First-principles data

r2SCAN with independent particles and HSE06's gap, where absorption reaches 1 per μm gives trigonal Al₂SSe [P3m1] (remark: by direct transitions alone, 0.08 eV above the indirect gap) a photon energy at which the absorption coefficient reaches 1 μm⁻¹ of 1.06 eV.